Simulation summary

Calculations on ordered Mg0.5Zn0.5O (space group P3m1) (biaxially strained by +1.5% in the (0001) plane, cell otherwise fixed) with PBE yield an ε_s of 8.4. Calculations on double perovskite Ba2ScNbO6 (space group Fm-3m) with r2SCAN yield an ε_s of 47.7. Experiment gives Ba2ScNbO6 (phase not stated) a static permittivity of 35.7 (ceramic, microwave). With r2SCAN, we obtain for KAsF6 (space group R-3) an ε_s of 5.2. With r2SCAN, we obtain for BaSrTi2O6 (space group R3m) an ε_s of 74.9. Experimentally, Ba0.5Sr0.5TiO3 (alloy, Pm-3m) has a static permittivity of 1164 (ceramic, 298 K). Calculations on AlPO4 (space group C222) with r2SCAN yield an ε_s of 2.7. In experiments on AlPO4 (phase not stated), the static permittivity is 3 (microwave dielectric ceramic). With HSE06, we obtain for Ba(N3)2 (space group I4/mmm) an ε_s of 7.0. In the lab, Ba(N3)2 (P21/m) shows a static permittivity of 7.7. With r2SCAN, we obtain for BaSiN2 (space group Cccm) an ε_s of 15.3. With PBE, we obtain for ordered ZnS0.5Te0.5 (space group P-4m2) ((001)-plane biaxial strain: -2%) (remark: doubtful) an ε_s of 11.1. With PBEsol, we obtain for BaCl2 (space group Pnma) (-2.25% biaxial strain in the (100) plane) an ε_s of 10.0. When unstrained BaCl2 (Pnma) is measured, the static permittivity is 11.4 (298 K, at 60 MHz). With r2SCAN+rVV10, we obtain for K3AuTe2 (space group R-3c) an ε_s of 6.8. Calculations on βII-Li2ZnSiO4 with r2SCAN yield an ε_s of 6.2. Calculations on NbON (space group I41md) with r2SCAN+rVV10 yield an ε_s of 58.5.